Simulation summary

Q: What does HSE06+SOC give for valence-band holes in Cu2BeSiSe4 (I-42m, no. 121)?
A: The thermoelectric power (TEP) at 300 K with doping of 1e+18 per cubic centimetre is 438 μV K⁻¹, the thermoelectric power (TEP) at 300 K with doping of 1e+19 per cubic centimetre is 257 μV K⁻¹, the thermoelectric power (TEP) at 300 K with doping of 1e+20 per cubic centimetre is 132 μV K⁻¹ and the thermoelectric power (TEP) at 300 K with doping of 1e+21 per cubic centimetre is 48 μV K⁻¹.

Q: What does r²SCAN+SOC give for n-type conduction in La3NbO7 (Cmcm, no. 63)?
A: The thermoelectric power (TEP) at 300 K with doping of 1e+18 per cubic centimetre is -672 μV K⁻¹, the thermoelectric power (TEP) at 300 K with doping of 1e+19 per cubic centimetre is -474 μV K⁻¹, the thermoelectric power (TEP) at 300 K with doping of 1e+20 per cubic centimetre is -276 μV K⁻¹ and the thermoelectric power (TEP) at 300 K with doping of 1e+21 per cubic centimetre is -84 μV K⁻¹.

Task: estimate the r²SCAN+SOC result for n-type conduction in BiScTe3 (R3m, no. 160) (remark: The undoped crystal's own electrons and holes change the coefficient by 10 μV/K or more up to 10¹⁹ per cm³ at 300 K, up to 10¹⁹ at 600 K and up to 10²⁰ at 900 K, and the second set's often at heavier doping and lower temperature too. Those values, of which some even have their sign reversed, hang on the gap, and on giving electrons and holes the same relaxation time. r2SCAN usually makes a gap too narrow. HSE06 gives these bands a gap of 0.02 eV).
Answer: thermoelectric power (TEP) at 300 K with doping of 1e+18 per cubic centimetre -30 μV K⁻¹, thermoelectric power (TEP) at 300 K with doping of 1e+19 per cubic centimetre -115 μV K⁻¹ and thermoelectric power (TEP) at 300 K with doping of 1e+20 per cubic centimetre -68 μV K⁻¹

Task: estimate the HSE06+SOC result for valence-band holes in Bi2SiO5 (C2/c, no. 15).
Answer: thermoelectric power (TEP) at 300 K with doping of 1e+18 per cubic centimetre 747 μV K⁻¹, thermoelectric power (TEP) at 300 K with doping of 1e+19 per cubic centimetre 549 μV K⁻¹ and thermoelectric power (TEP) at 300 K with doping of 1e+20 per cubic centimetre 350 μV K⁻¹

Task: estimate the HSE06+SOC result for valence-band holes in AgZnGaTe3 (Cm, no. 8).
Answer: thermoelectric power (TEP) at 300 K with doping of 1e+18 per cubic centimetre 396 μV K⁻¹, thermoelectric power (TEP) at 300 K with doping of 1e+19 per cubic centimetre 218 μV K⁻¹, thermoelectric power (TEP) at 300 K with doping of 1e+20 per cubic centimetre 104 μV K⁻¹ and thermoelectric power (TEP) at 300 K with doping of 1e+21 per cubic centimetre 25 μV K⁻¹

Task: estimate the r²SCAN+SOC result for n-type conduction in Na4OBr2 (I4/mmm, no. 139).
Answer: thermoelectric power (TEP) at 300 K with doping of 1e+18 per cubic centimetre -355 μV K⁻¹, thermoelectric power (TEP) at 300 K with doping of 1e+19 per cubic centimetre -170 μV K⁻¹ and thermoelectric power (TEP) at 300 K with doping of 1e+20 per cubic centimetre -48 μV K⁻¹

Task: estimate the HSE06+SOC result for n-type conduction in chalcopyrite-type BeSiP2.
Answer: thermoelectric power (TEP) at 300 K with doping of 1e+18 per cubic centimetre -492 μV K⁻¹, thermoelectric power (TEP) at 300 K with doping of 1e+19 per cubic centimetre -295 μV K⁻¹, thermoelectric power (TEP) at 300 K with doping of 1e+20 per cubic centimetre -118 μV K⁻¹ and thermoelectric power (TEP) at 300 K with doping of 1e+21 per cubic centimetre -34 μV K⁻¹

Task: estimate the HSE06+SOC result for valence-band holes in Ag3NSeO3 (R3c, no. 161).
Answer: thermoelectric power (TEP) at 300 K with doping of 1e+18 per cubic centimetre 689 μV K⁻¹, thermoelectric power (TEP) at 300 K with doping of 1e+19 per cubic centimetre 491 μV K⁻¹, thermoelectric power (TEP) at 300 K with doping of 1e+20 per cubic centimetre 296 μV K⁻¹ and thermoelectric power (TEP) at 300 K with doping of 1e+21 per cubic centimetre 123 μV K⁻¹

Task: estimate the r²SCAN+SOC result for valence-band holes in half-Heusler ScAuSn (F-43m, no. 216) (remark: The undoped crystal's own electrons and holes change the coefficient by 10 μV/K or more up to 10¹⁹ per cm³ at 300 K, up to 10²⁰ at 600 K and up to 10²⁰ at 900 K, and the second set's often at heavier doping and lower temperature too. Those values, of which some even have their sign reversed, hang on the gap, and on giving electrons and holes the same relaxation time. r2SCAN usually makes a gap too narrow. HSE06 gives these bands a gap of 0.17 eV).
Answer: thermoelectric power (TEP) at 300 K with doping of 1e+18 per cubic centimetre 4 μV K⁻¹, thermoelectric power (TEP) at 300 K with doping of 1e+19 per cubic centimetre 158 μV K⁻¹, thermoelectric power (TEP) at 300 K with doping of 1e+20 per cubic centimetre 118 μV K⁻¹ and thermoelectric power (TEP) at 300 K with doping of 1e+21 per cubic centimetre 31 μV K⁻¹

Task: estimate the HSE06+SOC result for electrons in SrZn2As2 (P-3m1).
Answer: thermoelectric power (TEP) at 300 K with doping of 1e+18 per cubic centimetre -407 μV K⁻¹, thermoelectric power (TEP) at 300 K with doping of 1e+19 per cubic centimetre -214 μV K⁻¹, thermoelectric power (TEP) at 300 K with doping of 1e+20 per cubic centimetre -81 μV K⁻¹ and thermoelectric power (TEP) at 300 K with doping of 1e+21 per cubic centimetre -33 μV K⁻¹

Task: estimate the r²SCAN+SOC result for valence-band holes in RbNbB2O6 (Pmn21, no. 31).
Answer: thermoelectric power (TEP) at 300 K with doping of 1e+18 per cubic centimetre 714 μV K⁻¹, thermoelectric power (TEP) at 300 K with doping of 1e+19 per cubic centimetre 515 μV K⁻¹, thermoelectric power (TEP) at 300 K with doping of 1e+20 per cubic centimetre 318 μV K⁻¹ and thermoelectric power (TEP) at 300 K with doping of 1e+21 per cubic centimetre 125 μV K⁻¹

Task: estimate the HSE06+SOC result for valence-band holes in NaHF2 (I4/mcm, no. 140).
Answer: thermoelectric power (TEP) at 300 K with doping of 1e+18 per cubic centimetre 845 μV K⁻¹, thermoelectric power (TEP) at 300 K with doping of 1e+19 per cubic centimetre 647 μV K⁻¹, thermoelectric power (TEP) at 300 K with doping of 1e+20 per cubic centimetre 449 μV K⁻¹ and thermoelectric power (TEP) at 300 K with doping of 1e+21 per cubic centimetre 255 μV K⁻¹